Calculated properties

| Compound | Symmetry | Case | Theory | Remark | Result |
|---|---|---|---|---|---|
| MgPtPd2 | P4/mmm | +2% biaxial strain in the (001) plane | HSE12s | - | lowest q = 0 optical phonon frequency ν_opt (minus sign if imaginary) 109.8 cm^-1 |
| AuAlSSe | Pm | on the lattice of InAlSSe | rVV10 | doubtful: a control may not isolate what it is meant to, or may not be quite as described | lowest q = 0 optical phonon frequency ν_opt (minus sign if imaginary) 15.29 cm^-1 |
| ZnSc2SnO6 | R3 | - | SevenNet-l3i5 (machine-learned potential) | - | lowest q = 0 optical phonon frequency ν_opt (minus sign if imaginary) 88.16 cm^-1 |
| CuInSiS4 | I-4 | - | PET-OMAD-S+D3(BJ) (machine-learned potential) | - | lowest q = 0 optical phonon frequency ν_opt (minus sign if imaginary) 84.76 cm^-1; average lattice thermal conductivity at 300 K 6.302 W/(m·K); κL (⊥ c, 300 K) 5.519 W/(m·K); lattice thermal conductivity κL along c at 300 K 7.869 W/(m·K); orientation-averaged phonon thermal conductivity at 300 K for isotopically pure material 6.335 W/(m·K) |
| CuPbAsO4 | P-1 | - | DFT-r2SCAN | - | lowest q = 0 optical phonon frequency ν_opt (minus sign if imaginary) 50.32 cm^-1; one-third of the trace of the high-frequency dielectric tensor 4.292; isotropically averaged refractive index n(λ → ∞) 2.072 |
| Ti2NiB2 | Cmmm | - | DFT-PBEsol | - | lowest q = 0 optical phonon frequency ν_opt (minus sign if imaginary) 213.3 cm^-1 |
| AgInSn2 | P4/mmm | - | DFT-PBEsol | - | lowest q = 0 optical phonon frequency ν_opt (minus sign if imaginary) 39.98 cm^-1 |
| CaSnO3 | R-3 | -3% uniaxial strain along [11-20] | DFT-r2SCAN | - | lowest q = 0 optical phonon frequency ν_opt (minus sign if imaginary) 157.4 cm^-1 |
| Sr3Al3Si2VO14 | P321 | - | CHGNet 0.3.0+D3(BJ) (machine-learned potential) | - | lowest q = 0 optical phonon frequency ν_opt (minus sign if imaginary) 54.81 cm^-1 |
| SbNO | Cc | - | DFT-r2SCAN | - | lowest q = 0 optical phonon frequency ν_opt (minus sign if imaginary) 136.1 cm^-1; average lattice thermal conductivity at 300 K 4.744 W/(m·K); orientation-averaged phonon thermal conductivity at 300 K for isotopically pure material 4.754 W/(m·K) |
| Ti4MoWAl6 | C2/m | +1.6% uniaxial strain along [010] | DFT-HSE06 | - | lowest q = 0 optical phonon frequency ν_opt (minus sign if imaginary) 118.5 cm^-1 |
| InGa2PAs2 | I-4m2 | - | PET-OMat-S (machine-learned potential) | - | lowest q = 0 optical phonon frequency ν_opt (minus sign if imaginary) 56.14 cm^-1; average lattice thermal conductivity at 300 K 15.32 W/(m·K); κL (⊥ c, 300 K) 16.82 W/(m·K); lattice thermal conductivity κL along c at 300 K 12.31 W/(m·K); orientation-averaged phonon thermal conductivity at 300 K for isotopically pure material 15.43 W/(m·K) |
| C2BiO3 | C2/m | -0.8% biaxial strain in the (100) plane | HSE06+D3 | - | lowest q = 0 optical phonon frequency ν_opt (minus sign if imaginary) 66.03 cm^-1 |
| GaAl2As3 | P6_3mc | - | DFT-PBEsol | - | lowest q = 0 optical phonon frequency ν_opt (minus sign if imaginary) 37.80 cm^-1; average lattice thermal conductivity at 300 K 33.81 W/(m·K); κL (⊥ c, 300 K) 37.62 W/(m·K); lattice thermal conductivity κL along c at 300 K 26.19 W/(m·K); orientation-averaged phonon thermal conductivity at 300 K for isotopically pure material 34.13 W/(m·K) |
| HfTiCN | P-6m2 | - | PET-MAD-S 1.6 (machine-learned potential) | - | lowest q = 0 optical phonon frequency ν_opt (minus sign if imaginary) 82.27 cm^-1 |
| AlW3 | P4/mmm | - | DFT-PBEsol | - | lowest q = 0 optical phonon frequency ν_opt (minus sign if imaginary) 74.74 cm^-1 |
| MgCdPb2P4 | I-4 | - | DFT-PBEsol | - | lowest q = 0 optical phonon frequency ν_opt (minus sign if imaginary) 51.55 cm^-1 |
| Pd2Ag2Al | I4/mmm | - | PET-OMat-S (machine-learned potential) | - | lowest q = 0 optical phonon frequency ν_opt (minus sign if imaginary) 78.94 cm^-1 |
| Ca4SeSF4 | C2/m | - | DFT-r2SCAN | - | lowest q = 0 optical phonon frequency ν_opt (minus sign if imaginary) 111.1 cm^-1; one-third of the trace of the high-frequency dielectric tensor 3.288; isotropically averaged refractive index n(λ → ∞) 1.813 |
| Ti4MoWC4 | Pm | +0.75% biaxial strain in the (001) plane | DFT-PBEsol | - | lowest q = 0 optical phonon frequency ν_opt (minus sign if imaginary) 130.3 cm^-1 |
| WIn2BiO8 | Cmmm | - | DFT-HSE06 | - | lowest q = 0 optical phonon frequency ν_opt (minus sign if imaginary) 46.17 cm^-1 |
| Fe3PtNi2 | P3m1 | - | PET-OMat-S (machine-learned potential) | - | lowest q = 0 optical phonon frequency ν_opt (minus sign if imaginary) -35.43 cm^-1 |
| Mg3Cu2In | P4/mmm | -1.5% biaxial strain in the (001) plane | DFT-r2SCAN | - | lowest q = 0 optical phonon frequency ν_opt (minus sign if imaginary) 60.42 cm^-1 |
| NiCuSn4 | P4/mmm | +1.2% shear strain between [110] and [001] | DFT-r2SCAN | - | lowest q = 0 optical phonon frequency ν_opt (minus sign if imaginary) 64.07 cm^-1 |